First-principles data

Q: What does r2SCAN with HSE06 band edges give for an As-on-Cu antisite in luzonite Cu3AsS4 (lattice site 2a (0 0 0), growth environment most favourable for its incorporation) (remark: further charges may be stable)?
A: The energy of defect formation with the Fermi level at the gap centre is 2.30 eV.

Q: What does r2SCAN with HSE06 band edges give for an O-site vacancy in Bi2O2S (Pnnm, no. 58) (at the allowed chemical potentials that minimize its formation energy) (remark: further charges may be stable)?
A: The energy of defect formation with the Fermi level at the gap centre is -0.28 eV.

Q: What does r2SCAN with HSE06 band edges give for Nd-site Mg in BaNdGaO4 (P2_12_12_1, no. 19) (at the allowed chemical potentials that minimize its formation energy) (remark: further charges may be stable)?
A: The energy of defect formation with the Fermi level at the gap centre is 1.29 eV.

Task: estimate the r2SCAN with HSE06 band edges result for an O-site vacancy in Na3SbO3 (I-43m, no. 217) (at the allowed chemical potentials that minimize its formation energy) (remark: further charges may be stable).
Answer: energy of defect formation with the Fermi level at the gap centre 1.28 eV

Task: estimate the r2SCAN with HSE06 band edges result for a Ca-site vacancy in antiperovskite Ca3SnO (Pm-3m, no. 221) (at the allowed chemical potentials that minimize its formation energy).
Answer: energy of defect formation with the Fermi level at the gap centre 0.47 eV

Q: What does r2SCAN with HSE06 band edges give for a Ga-on-Ta antisite in SrGaTaO5 (C2/c, no. 15) (at the allowed chemical potentials that minimize its formation energy)?
A: The energy of defect formation with the Fermi level at the gap centre is 1.13 eV.

Q: What does r2SCAN with HSE06 band edges give for interstitial H in beta-Li3PO4 (Pmn21) (in the growth that favours it most)?
A: The energy of defect formation with the Fermi level at the gap centre is 2.49 eV.

Q: What does r2SCAN with HSE06 band edges give for a Se-site vacancy in Ag2AlBSe4 (I-4, no. 82) (at the allowed chemical potentials that minimize its formation energy)?
A: The energy of defect formation with the Fermi level at the gap centre is 2.38 eV.

Q: What does r2SCAN with HSE06 band edges give for P-site O in CdGeAsP (I2_12_12_1, no. 24) (at the allowed chemical potentials that minimize its formation energy)?
A: The energy of defect formation with the Fermi level at the gap centre is 1.90 eV.

Task: estimate the r2SCAN with HSE06 band edges result for an O-site vacancy in Ca4Ta2O9 (P2_1/c, no. 14) (4e site at (0.2, 0.7, 0.63), most favorable growth conditions for the defect).
Answer: energy of defect formation with the Fermi level at the gap centre -0.69 eV

Q: What does r2SCAN with HSE06 band edges give for Co on Sc's site in CaSc2S4 (Pnma) (site 4c at 0.09 0.25 0.9, in the growth that favours it most)?
A: The energy of defect formation with the Fermi level at the gap centre is 1.12 eV.

Task: estimate the r2SCAN with HSE06 band edges result for a Li-on-Ta antisite in LiNbO3-type LiTaO3 (at the allowed chemical potentials that minimize its formation energy).
Answer: energy of defect formation with the Fermi level at the gap centre 2.55 eV

Task: estimate the r2SCAN+rVV10 with HSE06 band edges result for H in an interstitial position in CsAs2Se3 (Pnma, no. 62) (at the allowed chemical potentials that minimize its formation energy).
Answer: energy of defect formation with the Fermi level at the gap centre 1.24 eV

Q: What does r2SCAN+rVV10 with HSE06 band edges give for Se-site N in Mg2P2Se6 (R-3, no. 148) (at the allowed chemical potentials that minimize its formation energy)?
A: The energy of defect formation with the Fermi level at the gap centre is 1.60 eV.

Q: What does r2SCAN with HSE06 band edges give for an Y-on-Ge antisite in Y3CuGeSe7 (P6_3, no. 173) (at the allowed chemical potentials that minimize its formation energy) (remark: further charges may be stable)?
A: The energy of defect formation with the Fermi level at the gap centre is 2.11 eV.

Q: What does r2SCAN+rVV10 with HSE06 band edges give for a H-site vacancy in C8H14ClGaN6S2 (P-1, no. 2) (chemical potentials from equilibrium with the compound's decomposition products, position 2i, (x, y, z) = (0.22, 0.23, 0.76))?
A: The energy of defect formation with the Fermi level at the gap centre is 0.83 eV.

Task: estimate the r2SCAN with HSE06 band edges result for Ni-site Fe in Ni2Sc2O7 (Fd-3m, no. 227) (assuming phase equilibrium with the bulk decomposition products) (remark: further charges may be stable).
Answer: energy of defect formation with the Fermi level at the gap centre -0.01 eV

Task: estimate the r2SCAN with HSE06 band edges result for Al on Si's site in Zn2Si2AsP3 (C2) (in the growth that favours it most).
Answer: energy of defect formation with the Fermi level at the gap centre 0.10 eV

Task: estimate the r2SCAN with HSE06 band edges result for Mg-site Li in MgGeTeO6 (P-31c, no. 163) (assuming phase equilibrium with the bulk decomposition products) (remark: further charges may be stable).
Answer: energy of defect formation with the Fermi level at the gap centre 1.30 eV

Q: What does r2SCAN with HSE06 band edges give for an O-site vacancy in K3(SeO4)F (I4/mcm, no. 140) (at the allowed chemical potentials that minimize its formation energy) (remark: further charges may be stable)?
A: The energy of defect formation with the Fermi level at the gap centre is 0.25 eV.

Task: estimate the r2SCAN with HSE06 band edges result for interstitial H in BiCuPdSe3 (P212121) (in the growth that favours it most) (remark: further charges may be stable).
Answer: energy of defect formation with the Fermi level at the gap centre 1.24 eV

Q: What does r2SCAN+rVV10 with HSE06 band edges give for a Se-site vacancy in AgCuCdSnSe4 (I-4, no. 82) (at the allowed chemical potentials that minimize its formation energy) (remark: further charges may be stable)?
A: The energy of defect formation with the Fermi level at the gap centre is 1.68 eV.

Q: What does r2SCAN with HSE06 band edges give for Ga-site Mg in GaAl2As3 (Cc, no. 9) (at the allowed chemical potentials that minimize its formation energy)?
A: The energy of defect formation with the Fermi level at the gap centre is 0.29 eV.

Q: What does r2SCAN with HSE06 band edges give for S-site N in ordered Mg0.75Zn0.25S (P-43m, no. 215) (at the allowed chemical potentials that minimize its formation energy)?
A: The energy of defect formation with the Fermi level at the gap centre is 1.95 eV.

Q: What does r2SCAN with HSE06 band edges give for Dy vacancy in Dy3AgGeS7 (P63) (in the growth that favours it most) (remark: further charges may be stable)?
A: The energy of defect formation with the Fermi level at the gap centre is 0.76 eV.

Q: What does r2SCAN+rVV10 with HSE06 band edges give for Li in an interstitial position in 1T-HfS2 (P-3m1, no. 164) (at the allowed chemical potentials that minimize its formation energy)?
A: The energy of defect formation with the Fermi level at the gap centre is -0.74 eV.

Q: What does r2SCAN with HSE06 band edges give for Ga-site Sr in GaAs (at the allowed chemical potentials that minimize its formation energy)?
A: The energy of defect formation with the Fermi level at the gap centre is 2.76 eV.

Q: What does r2SCAN+rVV10 with HSE06 band edges give for Nb vacancy in Au3NbTe4 (P-43m) (in the growth that favours it most) (remark: further charges may be stable)?
A: The energy of defect formation with the Fermi level at the gap centre is 1.76 eV.

Q: What does r2SCAN with HSE06 band edges give for a substitutional Er impurity in Si (at the allowed chemical potentials that minimize its formation energy)?
A: The energy of defect formation with the Fermi level at the gap centre is 4.06 eV.

Task: estimate the r2SCAN+rVV10 with HSE06 band edges result for Mg-site Al in ordered Mg0.5Zn0.5Se (P3m1, no. 156) (at the allowed chemical potentials that minimize its formation energy).
Answer: energy of defect formation with the Fermi level at the gap centre -0.55 eV

Q: What does r2SCAN+rVV10 with HSE06 band edges give for a native Al interstitial in ordered In0.2Al0.8Sb (Imm2, no. 44) (at the allowed chemical potentials that minimize its formation energy)?
A: The energy of defect formation with the Fermi level at the gap centre is 2.70 eV.

Task: estimate the r2SCAN with HSE06 band edges result for Ba-site K in BaHfN2 (P4/nmm, no. 129) (at the allowed chemical potentials that minimize its formation energy).
Answer: energy of defect formation with the Fermi level at the gap centre 0.98 eV